First-principles data

Calculations on H-phase AlNTi2 with DFT (PBE) yield a volume of the unit cell (8 atoms) of 105.9 Å³. With r2SCAN meta-GGA, we obtain for CuGaSe2 (copper gallium diselenide) [P-4m2] a unit-cell volume of 87.25 Å³ and a number of atoms in the cell of 4. Calculations on AuF2Gd3O4 [P-1] with r2SCAN meta-GGA yield a conventional cell volume (10 atoms) of 151.5 Å³. With vdW-DF3-opt2, we obtain for SmRh2 [Fd-3m] a volume of the conventional unit cell of 429.4 Å³, a number of formula units Z of 8 and a volume per atom of 17.89 Å³. With SevenNet-l3i5 (machine-learned potential), we obtain for Ge3Ir5NiSi3 [Imm2] a conventional cell volume (24 atoms) of 360.6 Å³. Calculations on RbCl [Pm-3m] with MACE-MPA-0 (machine-learned potential) yield a unit-cell volume (2 atoms) of 63.39 Å³ and a volume per atom of 31.70 Å³. Calculations on RbNbO3 (rubidium niobate) [R3m] with r2SCAN meta-GGA yield a volume of the unit cell (hexagonal axes, Z = 3) of 205.8 Å³ and a volume per atom of 13.72 Å³. With HSE06 hybrid DFT, we obtain for ilmenite-type cadmium metagermanate a unit cell volume (hexagonal axes) of 341.2 Å³ and a number of atoms in the cell of 30. With DFT (PBEsol), we obtain for Ti2Pd2LiAg [Amm2] a volume of the conventional unit cell (12 atoms) of 182.2 Å³. With HSE06 hybrid DFT, we obtain for Pr7YNi8Bi8 [F-43m] a volume of the conventional unit cell of 2300 Å³, a number of formula units Z of 4 and a volume per atom of 23.96 Å³. Calculations on Ag2F6Ru [C2/m] with r2SCAN meta-GGA yield a cell volume V (Z = 2) of 264.8 Å³ and a volume per atom of 14.71 Å³. Calculations on CaNaSb [P63/mmc] with r2SCAN meta-GGA yield a volume of the conventional unit cell (6 atoms) of 169.7 Å³ and a volume per atom of 28.29 Å³. With DFT (PBEsol), we obtain for Al2O6SrZr [I-42m] a conventional cell volume (Z = 2) of 203.0 Å³ and a volume per atom of 10.15 Å³. With DFT-LDA, we obtain for Zn2Sn3O8 [C2/m] a cell volume V of 311.3 Å³ and a number of atoms in the cell of 26. With PBE0, we obtain for CCa2F2N2 [P21/m] a volume of the unit cell (Z = 2) of 201.3 Å³. With PBE+D3(BJ), we obtain for HfCl4 [P2/c] a conventional cell volume (Z = 2) of 272.8 Å³. With DFT (PBEsol), we obtain for cubic SrTiO3 [Pm-3m] a unit cell volume of 59.13 Å³ and a number of formula units Z of 1. With DFT (PBEsol), we obtain for CaTe6Zn5 [P-31m] a cell volume V (12 atoms) of 292.1 Å³. With HSE06 hybrid DFT, we obtain for zircon-type ScVO4 [I41/amd] a cell volume V of 279.8 Å³ and a number of formula units Z of 4. With r2SCAN meta-GGA, we obtain for Na2S2Sr [P-3m1] a cell volume V (5 atoms) of 123.1 Å³ and a volume per atom of 24.62 Å³. With PET-OMat-S (machine-learned potential), we obtain for Ti6V6Mn2Cu [Fmmm] a unit cell volume (Z = 4) of 854.2 Å³. Calculations on LaOTe [Cmce] with r2SCAN meta-GGA yield a volume of the conventional unit cell (Z = 8) of 569.8 Å³ and a volume per atom of 23.74 Å³. With r2SCAN meta-GGA, we obtain for BaIn8 [P4/mmm] a unit cell volume (Z = 1) of 260.3 Å³. With r2SCAN+rVV10, we obtain for C4H5N3BrCl [P-1] a cell volume V of 325.6 Å³ and a number of formula units Z of 2. With PET-OMAD-S (machine-learned potential), we obtain for GeSi [Cm] a unit-cell volume of 339.8 Å³ and a number of formula units Z of 8. With DFT-LDA, we obtain for O4PbZr [I41md] a volume of the unit cell (24 atoms) of 315.8 Å³. With DFT (PBEsol), we obtain for SrCaAu4As4 [C2/m] a unit cell volume of 424.0 Å³ and a number of formula units Z of 2. Calculations on Hf5FeS6 [P-31m] with HSE06 hybrid DFT (remark: not the ground state) yield a cell volume V of 200.4 Å³ and a number of atoms in the cell of 12. With DFT (PBE), we obtain for CoFe2Mn [F-43m] a volume of the unit cell (16 atoms) of 182.2 Å³. With DFT-LDA, we obtain for In2Ga2PSb3 [Amm2] a unit cell volume of 455.3 Å³, a number of formula units Z of 2 and a volume per atom of 28.46 Å³. Calculations on Ga3Al2Sb5 [Imm2] with DFT (PBEsol) yield a unit cell volume of 577.5 Å³, a number of formula units Z of 2 and a volume per atom of 28.87 Å³. With r2SCAN meta-GGA, we obtain for Zr3Ti3Ge2Sb [P-62m] a conventional cell volume (9 atoms) of 170.6 Å³.